Calculated properties

## NiScGaO4 (Imma)
r2SCAN+U results
lattice vibrational entropy at 50 K: 3.5 J/(mol K)
lattice vibrational entropy at 100 K: 21.7 J/(mol K)
lattice vibrational entropy at 200 K: 71.4 J/(mol K)
lattice vibrational entropy at 298 K: 118.3 J/(mol K)
lattice vibrational entropy at 600 K: 223.3 J/(mol K)
lattice vibrational entropy at 1000 K: 308.0 J/(mol K)

## Y<sub>2</sub>Si<sub>3</sub>O<sub>3</sub>N<sub>4</sub> (P-42<sub>1</sub>m, No. 113)
r2SCAN meta-GGA results
lattice vibrational entropy at 50 K: 8 J/(mol K)
lattice vibrational entropy at 100 K: 38 J/(mol K)
lattice vibrational entropy at 200 K: 110 J/(mol K)
lattice vibrational entropy at 298 K: 178 J/(mol K)
lattice vibrational entropy at 600 K: 337 J/(mol K)
lattice vibrational entropy at 1000 K: 476 J/(mol K)

## Ga<sub>2</sub>Te<sub>3</sub> (I4<sub>1</sub>md, No. 109)
r2SCAN+rVV10 results
lattice vibrational entropy at 50 K: 46.0 J/(mol K)
lattice vibrational entropy at 100 K: 98.0 J/(mol K)
lattice vibrational entropy at 200 K: 171.0 J/(mol K)
lattice vibrational entropy at 298 K: 218.0 J/(mol K)
lattice vibrational entropy at 600 K: 303.0 J/(mol K)
lattice vibrational entropy at 1000 K: 366.5 J/(mol K)
observed: Ga2Te3 (cubic, F-43m): standard entropy 213.4 J/(mol K) (298 K)

## ScGd<sub>3</sub>O<sub>6</sub> (R-3, No. 148)
r2SCAN meta-GGA results
lattice vibrational entropy at 50 K: 14 J/(mol K)
lattice vibrational entropy at 100 K: 54 J/(mol K)
lattice vibrational entropy at 200 K: 141 J/(mol K)
lattice vibrational entropy at 298 K: 215 J/(mol K)
lattice vibrational entropy at 600 K: 371 J/(mol K)
lattice vibrational entropy at 1000 K: 494 J/(mol K)

## Tl2CdSnTe4 (I-42m)
r2SCAN+rVV10 results
lattice vibrational entropy at 50 K: 116.8 J/(mol K)
lattice vibrational entropy at 100 K: 224.0 J/(mol K)
lattice vibrational entropy at 200 K: 352.0 J/(mol K)
lattice vibrational entropy at 298 K: 429.6 J/(mol K)
lattice vibrational entropy at 600 K: 568.0 J/(mol K)
lattice vibrational entropy at 1000 K: 669.6 J/(mol K)

## NdBa<sub>2</sub>SbO<sub>6</sub> (R-3, No. 148)
r2SCAN meta-GGA results
lattice vibrational entropy at 50 K: 28 J/(mol K)
lattice vibrational entropy at 100 K: 86 J/(mol K)
lattice vibrational entropy at 200 K: 187 J/(mol K)
lattice vibrational entropy at 298 K: 264 J/(mol K)
lattice vibrational entropy at 600 K: 420 J/(mol K)
lattice vibrational entropy at 1000 K: 543 J/(mol K)

## L12 Ni<sub>3</sub>Mn
r2SCAN meta-GGA results
lattice vibrational entropy at 50 K: 4.0 J/(mol K)
lattice vibrational entropy at 100 K: 24.4 J/(mol K)
lattice vibrational entropy at 200 K: 70.8 J/(mol K)
lattice vibrational entropy at 298 K: 105.6 J/(mol K)
lattice vibrational entropy at 600 K: 172.0 J/(mol K)
lattice vibrational entropy at 1000 K: 222.0 J/(mol K)

## NaZnHP2O7 (P-1)
r2SCAN meta-GGA results
lattice vibrational entropy at 50 K: 14 J/(mol K)
lattice vibrational entropy at 100 K: 53 J/(mol K)
lattice vibrational entropy at 200 K: 132 J/(mol K)
lattice vibrational entropy at 298 K: 199 J/(mol K)
lattice vibrational entropy at 600 K: 352 J/(mol K)
lattice vibrational entropy at 1000 K: 487 J/(mol K)